First-principles data

Q: What does r2SCAN meta-GGA give for trigonal La3LuS6 (P3m1)?
A: The cell volume (10 atoms) is 257.1 Å³.

Task: estimate the rev-vdW-DF2 result for monoclinic HfSnS3Se (Pm).
Answer: conventional cell volume 141.5 Å³, number of atoms in the cell 6 and volume per atom 23.58 Å³